r2SCAN meta-GGA run on monoclinic Na₂ZnSi₂O₆ (C2/c) finished: B/G ratio = 2.27, longitudinal elastic wave velocity (v_l) = 6.34 km/s, shear wave velocity = 3.34 km/s, mean sound speed = 3.73 km/s, Debye temperature T_D = 471 K, κ_min = 1.3 W/m·K
r2SCAN meta-GGA run on Sr3Ga2Sn4 (C2/m) (remark: metallic, and in good metals electrons carry most of the heat) finished: B/G ratio = 1.79, longitudinal elastic wave velocity (v_l) = 3.59 km/s, shear wave velocity = 2.03 km/s, mean sound speed = 2.26 km/s, Debye temperature T_D = 217 K, κ_min = 0.44 W/m·K
r2SCAN meta-GGA run on monoclinic SrAuSn₂ (P2₁/m) (remark: metallic, and in good metals electrons carry most of the heat) finished: B/G ratio = 2.26, longitudinal elastic wave velocity (v_l) = 3.33 km/s, shear wave velocity = 1.75 km/s, mean sound speed = 1.96 km/s, Debye temperature T_D = 193 K, κ_min = 0.42 W/m·K
r2SCAN+U run on ushkovite (MgFe₂(PO₄)₂(OH)₂·8H₂O) finished: B/G ratio = 1.77, longitudinal elastic wave velocity (v_l) = 6.32 km/s, shear wave velocity = 3.59 km/s, mean sound speed = 3.99 km/s, Debye temperature T_D = 581 K, κ_min = 1.8 W/m·K
r2SCAN meta-GGA run on tetragonal Ti₂MnB₂ (P4/mbm) (remark: metallic, and in good metals electrons carry most of the heat) finished: B/G ratio = 1.22, longitudinal elastic wave velocity (v_l) = 9.50 km/s, shear wave velocity = 5.95 km/s, mean sound speed = 6.56 km/s, Debye temperature T_D = 896 K, κ_min = 2.5 W/m·K
r2SCAN meta-GGA run on monoclinic Y₂CuB₄O₁₀ (P2₁/c) finished: B/G ratio = 1.74, longitudinal elastic wave velocity (v_l) = 8.62 km/s, shear wave velocity = 4.91 km/s, mean sound speed = 5.46 km/s, Debye temperature T_D = 779 K, κ_min = 2.4 W/m·K
r2SCAN meta-GGA run on tetragonal Pd₆ZnSb (P4/mmm) (remark: metallic, and in good metals electrons carry most of the heat) finished: B/G ratio = 3.75, longitudinal elastic wave velocity (v_l) = 4.50 km/s, shear wave velocity = 2.00 km/s, mean sound speed = 2.25 km/s, Debye temperature T_D = 270 K, κ_min = 0.77 W/m·K
r2SCAN meta-GGA run on rhombohedral Fe₃Co₂Al₃ (R3m) (remark: metallic, and in good metals electrons carry most of the heat) finished: B/G ratio = 1.94, longitudinal elastic wave velocity (v_l) = 6.48 km/s, shear wave velocity = 3.58 km/s, mean sound speed = 3.99 km/s, Debye temperature T_D = 526 K, κ_min = 1.5 W/m·K
r2SCAN meta-GGA run on orthorhombic Ca₃Ni₂P₃ (Cmcm) (remark: metallic, and in good metals electrons carry most of the heat) finished: B/G ratio = 1.51, longitudinal elastic wave velocity (v_l) = 6.35 km/s, shear wave velocity = 3.76 km/s, mean sound speed = 4.17 km/s, Debye temperature T_D = 469 K, κ_min = 1.1 W/m·K
r2SCAN+rVV10 run on Sc2BiTe (Pbcm) (remark: metallic, and in good metals electrons carry most of the heat) finished: B/G ratio = 1.65, longitudinal elastic wave velocity (v_l) = 4.24 km/s, shear wave velocity = 2.46 km/s, mean sound speed = 2.73 km/s, Debye temperature T_D = 273 K, κ_min = 0.57 W/m·K
r2SCAN meta-GGA run on tetragonal Sc₃PdAl₁₂ (P4/mmm) (remark: metallic, and in good metals electrons carry most of the heat) finished: B/G ratio = 1.37, longitudinal elastic wave velocity (v_l) = 7.45 km/s, shear wave velocity = 4.53 km/s, mean sound speed = 5.00 km/s, Debye temperature T_D = 584 K, κ_min = 1.4 W/m·K
r2SCAN meta-GGA run on tetragonal BaMg₆Si₂ (P4/mmm) (remark: metallic, and in good metals electrons carry most of the heat) finished: B/G ratio = 1.30, longitudinal elastic wave velocity (v_l) = 5.92 km/s, shear wave velocity = 3.65 km/s, mean sound speed = 4.02 km/s, Debye temperature T_D = 418 K, κ_min = 0.90 W/m·K
r2SCAN meta-GGA run on monoclinic TcAl₄ (Cm) (remark: metallic, and in good metals electrons carry most of the heat) finished: B/G ratio = 1.68, longitudinal elastic wave velocity (v_l) = 7.31 km/s, shear wave velocity = 4.21 km/s, mean sound speed = 4.67 km/s, Debye temperature T_D = 562 K, κ_min = 1.4 W/m·K
r2SCAN meta-GGA run on orthorhombic BaAuGe₂ (Cmcm) (remark: metallic, and in good metals electrons carry most of the heat) finished: B/G ratio = 2.05, longitudinal elastic wave velocity (v_l) = 3.55 km/s, shear wave velocity = 1.93 km/s, mean sound speed = 2.15 km/s, Debye temperature T_D = 220 K, κ_min = 0.49 W/m·K
r2SCAN+U run on orthorhombic CsFeF₄ (Pmma) finished: B/G ratio = 1.81, longitudinal elastic wave velocity (v_l) = 4.40 km/s, shear wave velocity = 2.48 km/s, mean sound speed = 2.76 km/s, Debye temperature T_D = 321 K, κ_min = 0.80 W/m·K
r2SCAN meta-GGA run on monoclinic Cu₂O(AsO₄) (Pc) finished: B/G ratio = 1.90, longitudinal elastic wave velocity (v_l) = 5.06 km/s, shear wave velocity = 2.81 km/s, mean sound speed = 3.13 km/s, Debye temperature T_D = 404 K, κ_min = 1.1 W/m·K
r2SCAN+rVV10 run on Ca6N2Te3 (R-3c) finished: B/G ratio = 1.46, longitudinal elastic wave velocity (v_l) = 4.97 km/s, shear wave velocity = 2.97 km/s, mean sound speed = 3.29 km/s, Debye temperature T_D = 337 K, κ_min = 0.72 W/m·K
r2SCAN+rVV10 run on BaPdBi (P63/mmc) finished: B/G ratio = 2.84, longitudinal elastic wave velocity (v_l) = 3.06 km/s, shear wave velocity = 1.50 km/s, mean sound speed = 1.68 km/s, Debye temperature T_D = 159 K, κ_min = 0.34 W/m·K
r2SCAN meta-GGA run on trigonal V₁₀Si₆B (P3̄1m) (remark: metallic, and in good metals electrons carry most of the heat) finished: B/G ratio = 1.45, longitudinal elastic wave velocity (v_l) = 8.68 km/s, shear wave velocity = 5.20 km/s, mean sound speed = 5.75 km/s, Debye temperature T_D = 740 K, κ_min = 2.0 W/m·K
r2SCAN meta-GGA run on monoclinic Sr₃Zn₂Si₄ (C2/m) (remark: metallic, and in good metals electrons carry most of the heat) finished: B/G ratio = 1.24, longitudinal elastic wave velocity (v_l) = 5.55 km/s, shear wave velocity = 3.46 km/s, mean sound speed = 3.81 km/s, Debye temperature T_D = 397 K, κ_min = 0.85 W/m·K
r2SCAN meta-GGA run on MnGa (I4/mmm) (remark: metallic, and in good metals electrons carry most of the heat) finished: B/G ratio = 1.74, longitudinal elastic wave velocity (v_l) = 4.55 km/s, shear wave velocity = 2.60 km/s, mean sound speed = 2.89 km/s, Debye temperature T_D = 343 K, κ_min = 0.86 W/m·K
r2SCAN+rVV10 run on trigonal ZrTeS (P3m1) finished: B/G ratio = 1.51, longitudinal elastic wave velocity (v_l) = 3.38 km/s, shear wave velocity = 2.01 km/s, mean sound speed = 2.22 km/s, Debye temperature T_D = 221 K, κ_min = 0.46 W/m·K
r2SCAN meta-GGA run on La3Mg2Au2Si4 (Immm) (remark: metallic, and in good metals electrons carry most of the heat) finished: B/G ratio = 1.60, longitudinal elastic wave velocity (v_l) = 4.85 km/s, shear wave velocity = 2.83 km/s, mean sound speed = 3.14 km/s, Debye temperature T_D = 331 K, κ_min = 0.73 W/m·K
r2SCAN meta-GGA run on monoclinic PtAu₅ (C2/m) (remark: metallic, and in good metals electrons carry most of the heat) finished: B/G ratio = 7.14, longitudinal elastic wave velocity (v_l) = 3.24 km/s, shear wave velocity = 1.11 km/s, mean sound speed = 1.27 km/s, Debye temperature T_D = 146 K, κ_min = 0.46 W/m·K